First-principles data

## chalcopyrite zinc tin nitride
r2SCAN meta-GGA results
unit cell volume: 215.6 Å³
number of atoms in the cell: 16

## monoclinic Tb(SeO3)F (P21/m)
r2SCAN meta-GGA results
unit cell volume (Z = 2): 203.2 Å³

## tetragonal HgPbTe2 (P-4m2)
MACE-MPA-0 (machine-learned potential) results
unit cell volume: 173.0 Å³
number of atoms in the cell: 4

## triclinic K2SnH2S3 (P1)
r2SCAN+rVV10 results
unit cell volume: 189.0 Å³
number of formula units Z: 1